{"formula": "strontium titanium nickel arsenide SrTiNiAs2", "sg": "I-4m2", "case": "using the SrVNiAs2 cell parameters", "xc": "r2SCAN", "N(E) within ~0.2 eV of E_F [states/eV per atom]": 0.172}
{"formula": "thallium silver copper bromide Tl2AgCu2Br6", "sg": "C2/m", "xc": "r2SCAN+rVV10", "theoretical energy band gap [eV]": 0.0}
{"formula": "scheelite-type PbMoO4", "xc": "r2SCAN", "E_ST (hole) [eV]": 0.18, "hole polaron level above the VBM [eV]": 1.27}
{"formula": "CoFe2V3(PO4)6", "sg": "P1", "xc": "r2SCAN+U shifted to the HSE06 gap", "theoretical absorption threshold measured from the band-gap energy [eV]": 0.03, "direct absorption onset at α = 10 μm⁻¹ [eV]": 2.91, "direct absorption coefficient at 589 nm [per μm]": 1.5, "photovoltaic efficiency limit of a 0.5 μm film from direct optical transitions [%]": 23.1}